Calculated properties

Calculations on O1-NiO2 (P-3m1) (temperature: 600, bands: hse06, carriers: electrons, doping: 19) with strained cells' levels (r2SCAN, without spin-orbit coupling) yield an electrons' deformation potential of 2.3 eV.

With strained cells' levels (r2SCAN, without spin-orbit coupling), we obtain for BiSb3Se6 (P2_1/m) an electrons' deformation potential of 2.7 eV.